First-principles data

formula	space group	method	remark	result
Fr3 O8 V3	P-3m1	r2SCAN+U shifted to the HSE06 gap	-	calculated absorption onset energy minus bandgap 0.84 eV; direct optical absorption onset E_onset at 10 μm⁻¹ 3.55 eV; direct contribution to the absorption coefficient at 589 nm 0.00 per μm; photovoltaic efficiency limit of a 0.5 μm film from direct optical transitions 3.9 %
Mo1 S6 W2	P3m1	r2SCAN+rVV10 shifted to the HSE06 gap	-	calculated absorption onset energy minus bandgap 0.75 eV; direct optical absorption onset E_onset at 10 μm⁻¹ 2.33 eV; direct contribution to the absorption coefficient at 589 nm 0.31 per μm; photovoltaic efficiency limit of a 0.5 μm film from direct optical transitions 12.3 %
K2 Mn3 Te4	Ibam	r2SCAN+rVV10 shifted to the HSE06 gap	-	calculated absorption onset energy minus bandgap 0.14 eV; direct optical absorption onset E_onset at 10 μm⁻¹ 3.17 eV; direct contribution to the absorption coefficient at 589 nm 0.00 per μm; photovoltaic efficiency limit of a 0.5 μm film from direct optical transitions 7.6 %
As6 Ca3 Sc2 U1	C2/m	r2SCAN shifted to the HSE06 gap	-	calculated absorption onset energy minus bandgap 0.13 eV; direct optical absorption onset E_onset at 10 μm⁻¹ 1.85 eV; direct contribution to the absorption coefficient at 589 nm 23 per μm; photovoltaic efficiency limit of a 0.5 μm film from direct optical transitions 28.6 %
CuMnIO6	P42nm	r2SCAN shifted to the HSE06 gap	-	calculated absorption onset energy minus bandgap 0.26 eV; direct optical absorption onset E_onset at 10 μm⁻¹ 2.01 eV; direct contribution to the absorption coefficient at 589 nm 46 per μm; photovoltaic efficiency limit of a 0.5 μm film from direct optical transitions 19.2 %
K2TlAsBr6	R3	r2SCAN shifted to the HSE06 gap with spin–orbit coupling	-	calculated absorption onset energy minus bandgap 0.09 eV; direct optical absorption onset E_onset at 10 μm⁻¹ 2.70 eV; direct contribution to the absorption coefficient at 589 nm 1.5 per μm; photovoltaic efficiency limit of a 0.5 μm film from direct optical transitions 21.9 %
AgCrS2	R3m	r2SCAN shifted to the HSE06 gap	-	calculated absorption onset energy minus bandgap 0.53 eV; direct optical absorption onset E_onset at 10 μm⁻¹ 2.63 eV; direct contribution to the absorption coefficient at 589 nm 0.00 per μm; photovoltaic efficiency limit of a 0.5 μm film from direct optical transitions 8.5 %
C23H12OS2	C2	r2SCAN+rVV10 shifted to the HSE06 gap	-	calculated absorption onset energy minus bandgap 0.04 eV; direct contribution to the absorption coefficient at 589 nm 0.00 per μm; photovoltaic efficiency limit of a 0.5 μm film from direct optical transitions 22.3 %
Mo2 Se6 W1	P-6m2	r2SCAN shifted to the HSE06 gap with spin–orbit coupling	-	calculated absorption onset energy minus bandgap 0.28 eV; direct optical absorption onset E_onset at 10 μm⁻¹ 2.06 eV; direct contribution to the absorption coefficient at 589 nm 11 per μm; photovoltaic efficiency limit of a 0.5 μm film from direct optical transitions 23.9 %
Li4HgSb2	R-3m	r2SCAN+rVV10 shifted to the HSE06 gap	-	calculated absorption onset energy minus bandgap 0.96 eV; direct optical absorption onset E_onset at 10 μm⁻¹ 2.36 eV; direct contribution to the absorption coefficient at 589 nm 2.0 per μm; photovoltaic efficiency limit of a 0.5 μm film from direct optical transitions 11.6 %
Fr4 O4 Os1	I4/m	r2SCAN+rVV10 shifted to the HSE06 gap	-	calculated absorption onset energy minus bandgap 0.67 eV; direct optical absorption onset E_onset at 10 μm⁻¹ 2.88 eV; direct contribution to the absorption coefficient at 589 nm 0.00 per μm; photovoltaic efficiency limit of a 0.5 μm film from direct optical transitions 3.3 %
O4 Sb1 V1	I41md	r2SCAN shifted to the HSE06 gap	-	calculated absorption onset energy minus bandgap 0.62 eV; direct optical absorption onset E_onset at 10 μm⁻¹ 2.39 eV; direct contribution to the absorption coefficient at 589 nm 0.00 per μm; photovoltaic efficiency limit of a 0.5 μm film from direct optical transitions 11.0 %
Np1 O6 Rh1 Sr1	P-31c	r2SCAN shifted to the HSE06 gap	-	calculated absorption onset energy minus bandgap 0.00 eV; direct optical absorption onset E_onset at 10 μm⁻¹ 2.08 eV; direct contribution to the absorption coefficient at 589 nm 12 per μm; photovoltaic efficiency limit of a 0.5 μm film from direct optical transitions 25.3 %
Cs1 In7 S9	Pmmn	r2SCAN+rVV10 shifted to the HSE06 gap	-	calculated absorption onset energy minus bandgap 0.19 eV; direct optical absorption onset E_onset at 10 μm⁻¹ 3.45 eV; direct contribution to the absorption coefficient at 589 nm 0.00 per μm; photovoltaic efficiency limit of a 0.5 μm film from direct optical transitions 8.6 %
Ba1 Pb1 Se2	Pmm2	r2SCAN shifted to the HSE06 gap with spin–orbit coupling	-	calculated absorption onset energy minus bandgap 0.16 eV; direct optical absorption onset E_onset at 10 μm⁻¹ 1.80 eV; direct contribution to the absorption coefficient at 589 nm 20 per μm; photovoltaic efficiency limit of a 0.5 μm film from direct optical transitions 25.0 %
As2 Ba1 Ga2	P2/m	r2SCAN+rVV10 shifted to the HSE06 gap	-	calculated absorption onset energy minus bandgap 0.43 eV; direct optical absorption onset E_onset at 10 μm⁻¹ 2.04 eV; direct contribution to the absorption coefficient at 589 nm 15 per μm; photovoltaic efficiency limit of a 0.5 μm film from direct optical transitions 12.5 %
Sr2CaPuO6	P21/c	r2SCAN shifted to the HSE06 gap	-	calculated absorption onset energy minus bandgap 0.22 eV; direct optical absorption onset E_onset at 10 μm⁻¹ 4.31 eV; direct contribution to the absorption coefficient at 589 nm 0.00 per μm; photovoltaic efficiency limit of a 0.5 μm film from direct optical transitions 2.9 %
UZr2F11	Ibam	r2SCAN+U shifted to the HSE06 gap	-	calculated absorption onset energy minus bandgap 0.05 eV; direct optical absorption onset E_onset at 10 μm⁻¹ 2.48 eV; direct contribution to the absorption coefficient at 589 nm 1.4 per μm; photovoltaic efficiency limit of a 0.5 μm film from direct optical transitions 18.1 %
HgMn(SeO4)2	C2/m	r2SCAN+U shifted to the HSE06 gap	-	calculated absorption onset energy minus bandgap 0.59 eV; direct contribution to the absorption coefficient at 589 nm 0.00 per μm; photovoltaic efficiency limit of a 0.5 μm film from direct optical transitions 6.2 %
Cl2 Ge1 Nd2	P-3m1	r2SCAN+rVV10 shifted to the HSE06 gap	4f levels left out	calculated absorption onset energy minus bandgap 0.38 eV; direct optical absorption onset E_onset at 10 μm⁻¹ 0.88 eV; photovoltaic efficiency limit of a 0.5 μm film from direct optical transitions 8.0 %
Ag1 La1 S1 Se1	R-3m	r2SCAN+rVV10 shifted to the HSE06 gap	-	calculated absorption onset energy minus bandgap 0.07 eV; direct optical absorption onset E_onset at 10 μm⁻¹ 3.11 eV; direct contribution to the absorption coefficient at 589 nm 0.00 per μm; photovoltaic efficiency limit of a 0.5 μm film from direct optical transitions 9.4 %
Sr3GeN3	R-3	r2SCAN shifted to the HSE06 gap	-	calculated absorption onset energy minus bandgap 0.38 eV; direct optical absorption onset E_onset at 10 μm⁻¹ 1.46 eV
K2GaI5	I4mm	r2SCAN+rVV10 shifted to the HSE06 gap	-	calculated absorption onset energy minus bandgap 0.24 eV; direct optical absorption onset E_onset at 10 μm⁻¹ 2.73 eV; direct contribution to the absorption coefficient at 589 nm 0.00 per μm; photovoltaic efficiency limit of a 0.5 μm film from direct optical transitions 14.2 %
Cl6 N1 S2 Sb1	Immm	r2SCAN+rVV10 shifted to the HSE06 gap	-	calculated absorption onset energy minus bandgap 0.49 eV; direct optical absorption onset E_onset at 10 μm⁻¹ 3.25 eV; direct contribution to the absorption coefficient at 589 nm 0.00 per μm; photovoltaic efficiency limit of a 0.5 μm film from direct optical transitions 3.5 %